DFT results

* Br6In3Np in P2_1/c: r²SCAN+U Br 4p orbital occupancy per atom 5.3, occupied Br 4p band centre relative to the VBM -2.65 eV
* AgCu2GeS4 in I-42m: r2SCAN Ge 4p orbital occupancy per atom 2.2, S 3p orbital occupancy per atom 4.7, EF-referenced center of mass of the occupied S 3p partial DOS -3.67 eV
* CaF8LaNa2 in Pmmm: r2SCAN La 5d orbital occupancy per atom 0.9, EF-referenced center of mass of the occupied La 5d partial DOS -2.10 eV, La 4f orbital occupancy per atom 0.2, EF-referenced center of mass of the occupied La 4f partial DOS -1.22 eV, F 2p orbital occupancy per atom 5.6, EF-referenced center of mass of the occupied F 2p partial DOS -1.37 eV
* F8Pu3 in Pm-3m: r²SCAN+U Pu 6d orbital occupancy per atom 0.8, EF-referenced center of mass of the occupied Pu 6d partial DOS -8.24 eV, Pu 5f orbital occupancy per atom 5.5, EF-referenced center of mass of the occupied Pu 5f partial DOS -1.77 eV, F 2p orbital occupancy per atom 5.5, EF-referenced center of mass of the occupied F 2p partial DOS -7.60 eV
* Br2PS4Tl5 in Amm2: r²SCAN+rVV10 Br 4p orbital occupancy per atom 5.3, occupied Br 4p band centre relative to the VBM -2.23 eV
* ordered Ba0.25Ca0.75Au in P4/mmm: r2SCAN Ba 5p orbital occupancy per atom 6.0, EF-referenced center of mass of the occupied Ba 5p partial DOS -13.95 eV, Au 5d orbital occupancy per atom 9.8, EF-referenced center of mass of the occupied Au 5d partial DOS -4.69 eV
* MnSi2Sm in Cmcm: r2SCAN Sm 5d orbital occupancy per atom 2.4, EF-referenced center of mass of the occupied Sm 5d partial DOS -2.74 eV, Mn 3d orbital occupancy per atom 5.8, EF-referenced center of mass of the occupied Mn 3d partial DOS -2.58 eV, Si 3p orbital occupancy per atom 3.0, EF-referenced center of mass of the occupied Si 3p partial DOS -3.69 eV
* V5WAl2 in Pbam: r2SCAN V 3d orbital occupancy per atom 4.0, EF-referenced center of mass of the occupied V 3d partial DOS -1.58 eV, W 5d orbital occupancy per atom 5.1, EF-referenced center of mass of the occupied W 5d partial DOS -2.36 eV, Al 3p orbital occupancy per atom 2.6, EF-referenced center of mass of the occupied Al 3p partial DOS -2.92 eV
* CeIO2Sr in Cmcm: r²SCAN+U I 5p orbital occupancy per atom 5.6, occupied I 5p band centre relative to the VBM -4.38 eV
* Au2CaLa in P2_1/m: r2SCAN La 5d orbital occupancy per atom 2.5, EF-referenced center of mass of the occupied La 5d partial DOS -2.27 eV, La 4f orbital occupancy per atom 0.2, EF-referenced center of mass of the occupied La 4f partial DOS -2.58 eV, Au 5d orbital occupancy per atom 9.7, EF-referenced center of mass of the occupied Au 5d partial DOS -4.92 eV
* BCrW in Pnma: r2SCAN W 5d orbital occupancy per atom 4.9, EF-referenced center of mass of the occupied W 5d partial DOS -3.81 eV, Cr 3d orbital occupancy per atom 5.1, EF-referenced center of mass of the occupied Cr 3d partial DOS -2.90 eV, B 2p orbital occupancy per atom 2.6, EF-referenced center of mass of the occupied B 2p partial DOS -4.54 eV
* K2O12P4Sr in I-4: r2SCAN K 3p orbital occupancy per atom 6.0, occupied K 3p band centre relative to the VBM -10.51 eV, P 3p orbital occupancy per atom 1.1, occupied P 3p band centre relative to the VBM -5.01 eV, O 2p orbital occupancy per atom 5.0, occupied O 2p band centre relative to the VBM -2.20 eV